Calculated properties

At the r2SCAN+U level, CsK2Mn(PO4)2 (C2/m) shows a V$_{zz}$ at the P nucleus of -2.94 ×10²¹ V/m² and a (V$_{xx}$ − V$_{yy}$)/V$_{zz}$ at the P site of 0.72. According to r²SCAN, KLiTiO3 (Cmcm) has a V$_{zz}$ at the K nucleus of 3.62 ×10²¹ V/m², a (V$_{xx}$ − V$_{yy}$)/V$_{zz}$ at the K site of 0.07, a K quadrupolar coupling constant C$_Q$ (absolute value) of 5.28 MHz, a frequency of the uppermost K NQR line of 2.64 MHz, a V$_{zz}$ at the Li nucleus of 0.041 ×10²¹ V/m² and a (V$_{xx}$ − V$_{yy}$)/V$_{zz}$ at the Li site of 0.56. According to r²SCAN, AlIn$_2$MgSr (I-4m2) has a V$_{zz}$ at the Al nucleus of -0.63 ×10²¹ V/m², a (V$_{xx}$ − V$_{yy}$)/V$_{zz}$ at the Al site of 0.00, an Al quadrupolar coupling constant C$_Q$ (absolute value) of 2.22 MHz and a frequency of the uppermost Al NQR line of 0.666 MHz. At the r2SCAN+rVV10 level, Cs2ZnTiS4 (Fddd) shows a V$_{zz}$ at the S nucleus of 5.53 ×10²¹ V/m², a (V$_{xx}$ − V$_{yy}$)/V$_{zz}$ at the S site of 0.10, a S quadrupolar coupling constant C$_Q$ (absolute value) of 9.29 MHz and a frequency of the uppermost S NQR line of 4.65 MHz. At the r²SCAN level, Sr2Ir4InGa3 (P-4m2) shows a V$_{zz}$ at the Sr nucleus of 0.74 ×10²¹ V/m², a (V$_{xx}$ − V$_{yy}$)/V$_{zz}$ at the Sr site of 0.46, a Sr quadrupolar coupling constant C$_Q$ (absolute value) of 5.48 MHz, a frequency of the uppermost Sr NQR line of 0.898 MHz, a V$_{zz}$ at the In nucleus of -1.49 ×10²¹ V/m² and a (V$_{xx}$ − V$_{yy}$)/V$_{zz}$ at the In site of 0.00. According to r²SCAN, Ir$_3$RuLa$_2$Si$_4$ (P-4m2) has a V$_{zz}$ at the La nucleus of -9.50 ×10²¹ V/m², a (V$_{xx}$ − V$_{yy}$)/V$_{zz}$ at the La site of 0.09, a La quadrupolar coupling constant C$_Q$ (absolute value) of 47.3 MHz, a frequency of the uppermost La NQR line of 10.1 MHz and a (V$_{xx}$ − V$_{yy}$)/V$_{zz}$ at the Ru site of 0.00. According to r2SCAN+U, NiKP$_3$O$_9$ (R3) has a V$_{zz}$ at the K nucleus of -2.78 ×10²¹ V/m², a (V$_{xx}$ − V$_{yy}$)/V$_{zz}$ at the K site of 0.00, a K quadrupolar coupling constant C$_Q$ (absolute value) of 4.06 MHz, a frequency of the uppermost K NQR line of 2.03 MHz, a V$_{zz}$ at the Ni nucleus of 0.14 ×10²¹ V/m² and a (V$_{xx}$ − V$_{yy}$)/V$_{zz}$ at the Ni site of 0.00. According to r2SCAN+rVV10, Bi$_2$NiLa$_6$ (P-62m) has a V$_{zz}$ at the Ni nucleus of 6.43 ×10²¹ V/m², a (V$_{xx}$ − V$_{yy}$)/V$_{zz}$ at the Ni site of 0.16, a Ni quadrupolar coupling constant C$_Q$ (absolute value) of 25.2 MHz, a frequency of the uppermost Ni NQR line of 12.7 MHz, a V$_{zz}$ at the Bi nucleus of -4.43 ×10²¹ V/m² and a (V$_{xx}$ − V$_{yy}$)/V$_{zz}$ at the Bi site of 0.80. According to r²SCAN, Sr2Au3Sn4Ge (P-4m2) has a V$_{zz}$ at the Sr nucleus of -1.82 ×10²¹ V/m², a (V$_{xx}$ − V$_{yy}$)/V$_{zz}$ at the Sr site of 0.88, a Sr quadrupolar coupling constant C$_Q$ (absolute value) of 13.4 MHz, a frequency of the uppermost Sr NQR line of 2.09 MHz, a V$_{zz}$ at the Ge nucleus of -10.5 ×10²¹ V/m² and a (V$_{xx}$ − V$_{yy}$)/V$_{zz}$ at the Ge site of 0.00. According to r2SCAN+rVV10, Cs3Rb2KH6 (C2/m) has a V$_{zz}$ at the Rb nucleus of 2.21 ×10²¹ V/m², a (V$_{xx}$ − V$_{yy}$)/V$_{zz}$ at the Rb site of 0.29, a Rb quadrupolar coupling constant C$_Q$ (absolute value) of 7.13 MHz, a frequency of the uppermost Rb NQR line of 3.62 MHz, a V$_{zz}$ at the K nucleus of 0.77 ×10²¹ V/m² and a (V$_{xx}$ − V$_{yy}$)/V$_{zz}$ at the K site of 0.29. According to r²SCAN, ZrNbNiP (P21/m) has a V$_{zz}$ at the Zr nucleus of -3.08 ×10²¹ V/m², a (V$_{xx}$ − V$_{yy}$)/V$_{zz}$ at the Zr site of 0.80, a Zr quadrupolar coupling constant C$_Q$ (absolute value) of 13.1 MHz, a frequency of the uppermost Zr NQR line of 3.58 MHz, a V$_{zz}$ at the Nb nucleus of -1.66 ×10²¹ V/m² and a (V$_{xx}$ − V$_{yy}$)/V$_{zz}$ at the Nb site of 1. According to r²SCAN, Ga$_3$PtSr$_2$ (P6$_3$/mmc) has a V$_{zz}$ at the Sr nucleus of 3.76 ×10²¹ V/m², a (V$_{xx}$ − V$_{yy}$)/V$_{zz}$ at the Sr site of 0.00, a Sr quadrupolar coupling constant C$_Q$ (absolute value) of 27.8 MHz, a frequency of the uppermost Sr NQR line of 4.63 MHz, a V$_{zz}$ at the Ga nucleus of -6.37 ×10²¹ V/m² and a (V$_{xx}$ − V$_{yy}$)/V$_{zz}$ at the Ga site of 0.07. At the r²SCAN level, LaAu4Al (Cmmm) shows a V$_{zz}$ at the La nucleus of 11.5 ×10²¹ V/m², a (V$_{xx}$ − V$_{yy}$)/V$_{zz}$ at the La site of 0.13, a La quadrupolar coupling constant C$_Q$ (absolute value) of 57.5 MHz, a frequency of the uppermost La NQR line of 12.3 MHz, a V$_{zz}$ at the Al nucleus of 0.57 ×10²¹ V/m² and a (V$_{xx}$ − V$_{yy}$)/V$_{zz}$ at the Al site of 0.93. According to r²SCAN, ScYO$_2$Se (P2$_1$/m) has a V$_{zz}$ at the Y nucleus of 4.37 ×10²¹ V/m², a (V$_{xx}$ − V$_{yy}$)/V$_{zz}$ at the Y site of 0.53, a V$_{zz}$ at the Sc nucleus of 4.28 ×10²¹ V/m², a (V$_{xx}$ − V$_{yy}$)/V$_{zz}$ at the Sc site of 0.53, a Sc quadrupolar coupling constant C$_Q$ (absolute value) of 22.7 MHz and a frequency of the uppermost Sc NQR line of 4.73 MHz. According to r²SCAN, AgNi$_4$Zr (F-43m) has a V$_{zz}$ at the Zr nucleus of 0.00 ×10²¹ V/m², a V$_{zz}$ at the Ni nucleus of -1.42 ×10²¹ V/m², a (V$_{xx}$ − V$_{yy}$)/V$_{zz}$ at the Ni site of 0.00, a Ni quadrupolar coupling constant C$_Q$ (absolute value) of 5.57 MHz, a frequency of the uppermost Ni NQR line of 2.79 MHz and a V$_{zz}$ at the Ag nucleus of 0.00 ×10²¹ V/m². According to r2SCAN+U, Cs2Np2O7 (C2/m) has a V$_{zz}$ at the Cs nucleus of 3.14 ×10²¹ V/m², a (V$_{xx}$ − V$_{yy}$)/V$_{zz}$ at the Cs site of 0.00, a Cs quadrupolar coupling constant C$_Q$ (absolute value) of 0.260 MHz and a frequency of the uppermost Cs NQR line of 0.056 MHz.